Simulation summary

r2SCAN+U predicts that Na2MnO4 (space group Cmcm) (remark: the magnetic order is undecided) has a magnetic moment of 1.00 μB per formula unit.